AuPd4 (I4/mmm); EAM (force field); cell volume: 151.7 Å³; number of atoms in the cell: 10
GeO₂ (P3̄m1); r²SCAN+rVV10; unit cell volume (3 atoms): 32.31 Å³